Q: What does r2SCAN+U+rVV10 give for tetragonal Cl₄FeRb₂ (#139)?
A: The heat of formation is -1.8 eV atom⁻¹.